DFT results

r2SCAN gives In2AuBa4 [I4/mmm] a volume-specific absorption cross-section σ_abs/V of a small sphere in H₂O (400–700 nm) of 35 μm²/μm³ and a volume-specific absorption cross-section σ_abs/V of a small sphere in H₂O (700–1350 nm) of 8.3 μm²/μm³.
r²SCAN+rVV10 gives KCd4Sb3 [R-3m] a volume-specific absorption cross-section σ_abs/V of a small sphere in H₂O (400–700 nm) of 8.0 μm²/μm³ and a volume-specific absorption cross-section σ_abs/V of a small sphere in H₂O (700–1350 nm) of 3.0 μm²/μm³.